With MACE-MPA-0 (machine-learned potential), we obtain for ordered CrW0.5Mo0.5N2 (P3m1) a unit cell volume of 148.8 Å³, a number of atoms in the cell of 16 and a volume per atom of 9.298 Å³.